First-principles data

L10 manganese aluminum by DFT-r2SCAN → theoretical density 4.90 g/cm3, energy relative to the most stable decomposition products -80 meV per atom, crystal binding energy relative to isolated atoms 3.73 eV per atom, density of states at the Fermi level 0.36 per eV per atom; vs measured: MnAl (τ (L1_0), P4/mmm): density = 5.2 g/cm³
PdAgBr5 [P-1, #2] by r²SCAN+rVV10 → theoretical density 5.46 g/cm3, energy relative to the most stable decomposition products 14 meV per atom, crystal binding energy relative to isolated atoms 2.47 eV per atom
PtBaSi [P2_13, #198] by DFT-r2SCAN → theoretical density 8.04 g/cm3, crystal binding energy relative to isolated atoms 5.21 eV per atom, density of states at the Fermi level 0.21 per eV per atom
InPd [P2_13, #198] by DFT-r2SCAN → theoretical density 10.28 g/cm3, energy relative to the most stable decomposition products 0 meV per atom, crystal binding energy relative to isolated atoms 3.82 eV per atom, density of states at the Fermi level 0.32 per eV per atom
Sc2VWC4 [P-6m2] by DFT-r2SCAN → theoretical density 7.13 g/cm3, energy relative to the most stable decomposition products -32 meV per atom, crystal binding energy relative to isolated atoms 6.98 eV per atom, density of states at the Fermi level 0.26 per eV per atom
Rb2Cu2TiSe4 [C222] by r²SCAN+rVV10 → theoretical density 4.86 g/cm3, energy relative to the most stable decomposition products -71 meV per atom, crystal binding energy relative to isolated atoms 3.97 eV per atom
CoCsO2 [Cmce, #64] by r²SCAN+U → theoretical density 4.81 g/cm3, energy relative to the most stable decomposition products -34 meV per atom
A-site-ordered perovskite Sn4Cu3SrO12 by DFT-r2SCAN → theoretical density 6.89 g/cm3, energy relative to the most stable decomposition products 19 meV per atom, crystal binding energy relative to isolated atoms 4.70 eV per atom
Ti8HfC [R3m, #160] by DFT-r2SCAN → theoretical density 5.71 g/cm3, crystal binding energy relative to isolated atoms 5.32 eV per atom, density of states at the Fermi level 0.83 per eV per atom
PtGeTe [P2_13, #198] by DFT-r2SCAN → theoretical density 10.52 g/cm3, energy relative to the most stable decomposition products 29 meV per atom, crystal binding energy relative to isolated atoms 4.42 eV per atom
Cs5SiP3 [Pnma] by r²SCAN+rVV10 → theoretical density 4.05 g/cm3, energy relative to the most stable decomposition products -72 meV per atom, crystal binding energy relative to isolated atoms 2.73 eV per atom
rock salt lithium fluoride by DFT-r2SCAN → theoretical density 2.71 g/cm3, energy relative to the most stable decomposition products -764 meV per atom, crystal binding energy relative to isolated atoms 4.40 eV per atom; vs measured: density = 2.6 g/cm³ (rock-salt), cohesive energy = 204 kcal/mol (six-coordinate structure)
ordered Na0.5Li1.5SO4 [P2_1, #4] by DFT-r2SCAN → theoretical density 2.22 g/cm3, energy relative to the most stable decomposition products 15 meV per atom, crystal binding energy relative to isolated atoms 4.47 eV per atom
alpha-Sr3(PO4)2 [R-3m] by DFT-PBE → theoretical density 4.37 g/cm3, energy relative to the most stable decomposition products -17 meV per atom, crystal binding energy relative to isolated atoms 5.71 eV per atom; vs measured: density = 4.53 g/cm³ (trigonal)
chalcopyrite BeSiAs2 [I-42d, #122] by r²SCAN+rVV10 → theoretical density 4.13 g/cm3, energy relative to the most stable decomposition products -118 meV per atom, crystal binding energy relative to isolated atoms 4.00 eV per atom
TiCaN2 [P4/nmm, #129] by rev-vdW-DF2 → theoretical density 3.60 g/cm3, energy relative to the most stable decomposition products -70 meV per atom
CuPtMo2 [P4mm, #99] by DFT-r2SCAN → theoretical density 12.74 g/cm3, mean nearest-neighbour (NN) spacing 2.634 Å, lattice parameter along the a axis 3.226 Å, c-axis length 5.640 Å, average distance from the Pt site to its 14 nearest neighbors 2.865 Å
AlScB4 [P6/mmm, #191] by DFT-r2SCAN → theoretical density 3.48 g/cm3, energy relative to the most stable decomposition products 55 meV per atom, crystal binding energy relative to isolated atoms 5.88 eV per atom, density of states at the Fermi level 0.18 per eV per atom
MgMnCl4 [Fdd2] by r²SCAN+U → theoretical density 2.75 g/cm3, energy relative to the most stable decomposition products 22 meV per atom
ZnBa2I4F2 [P-4m2, #115] by DFT-r2SCAN → theoretical density 4.83 g/cm3, energy relative to the most stable decomposition products 26 meV per atom, crystal binding energy relative to isolated atoms 3.71 eV per atom
calcite-type scandium borate [R-3c, #167] by DFT-r2SCAN → theoretical density 3.44 g/cm3, energy relative to the most stable decomposition products -18 meV per atom, crystal binding energy relative to isolated atoms 7.02 eV per atom; vs measured: density = 3.45 g/cm³ (calcite type)
bismuth oxide (Bi2O3) [Iba2, #45] by r²SCAN+rVV10 → theoretical density 9.11 g/cm3, energy relative to the most stable decomposition products 19 meV per atom, crystal binding energy relative to isolated atoms 4.05 eV per atom; vs measured: Bi2O3 (monoclinic, P21/c): cohesive energy = 3.573 eV per atom (0 K); Bi2O3 (α (bismite), P21/c): density = 9.37 g/cm³ (calculated from unit cell, X-ray density)
GaTl3Ba2 [P2_1/m, #11] by DFT-r2SCAN → theoretical density 8.23 g/cm3, energy relative to the most stable decomposition products 33 meV per atom, crystal binding energy relative to isolated atoms 2.69 eV per atom, density of states at the Fermi level 0.22 per eV per atom
Li5ReN4 [Pmmn] by DFT-PBE → theoretical density 4.20 g/cm3, energy relative to the most stable decomposition products -124 meV per atom, crystal binding energy relative to isolated atoms 4.38 eV per atom